First-principles data

zinc selenate (space group Cmcm), temperature: 600 K / DFT (r2SCAN) / lattice thermal conductivity 1.8 W/mK / phonon thermal conductivity of the isotopically pure crystal 1.8 W/mK / lattice thermal conductivity κL for 100 nm grains 1.7 W/mK / thermal diffusivity due to phonons 0.59 mm²/s / heat capacity at constant volume (Cv) 3.10 MJ/(m³ K) / anharmonic linewidth/frequency (heat-capacity-weighted, %) 7.3
SrNi2Ge2 (space group I4/mmm), (101) surface, 7.6 Å film / r2SCAN+rVV10 / near-Fermi-level density of states (DOS, window half-width ≈ 0.2 eV) 0.566 states/eV per atom
CuAl2-type dimolybdenum boride, ε_biax = +1.5% in the (100) plane / DFT (PBEsol) / near-Fermi-level density of states (DOS, window half-width ≈ 0.2 eV) 0.691 states/eV per atom / strain energy 8.919 meV/atom / mean biaxial stress (tension positive) 7.906 GPa
Mn₂ZrSe₄ (space group P4₁22) / hybrid DFT (HSE06) / calculated bandgap 0.91 eV
BaSr3Rh2H10 (space group Pmm2) / DFT (r2SCAN) / formation energy per atom -0.65 eV/atom
La₂ScGaO₆ (space group P2₁/c) / DFT (r2SCAN) / Frohlich coupling strength for holes 3.00 / hole-polaron binding energy Eb 214 meV / hole polaron effective mass 2.5 mₑ / mean LO phonon frequency ωLO 68 meV
La₃GeBi (space group Cmcm) / r2SCAN+rVV10 / DOS(EF) (with SOC) 0.66 per eV per atom
Mg₂HfZr₃N₆ (space group C2/m) / hybrid DFT (HSE06) / calculated bandgap 0.00 eV